DFT results

Q: What does DFT (r2SCAN) give for Sc2V4Si5 (Ibam)?
A: The shortest V–Si bond length is 2.41 angstrom, the shortest Si–Si distance is 2.42 angstrom and the shortest Sc–Si bond length is 2.66 angstrom.

Q: What does DFT (r2SCAN) give for Pd₁₂RhMn₃ (P4/mmm, #123)?
A: The shortest Mn–Pd bond length is 2.75 angstrom, the shortest Pd–Pd distance is 2.75 angstrom and the shortest Rh–Pd bond length is 2.75 angstrom.

Task: estimate the DFT (r2SCAN) result for Zn₁₀Pd₂Y (Fmmm, #69).
Answer: shortest Zn–Zn distance 2.56 angstrom, shortest Pd–Zn bond length 2.58 angstrom and shortest Y–Zn bond length 3.07 angstrom

Q: What does DFT (r2SCAN) give for Y3AuGa3Ge2 (P-62m)?
A: The shortest Au–Ga bond length is 2.72 angstrom, the shortest Ga–Ge bond length is 2.74 angstrom and the shortest Y–Au bond length is 2.91 angstrom.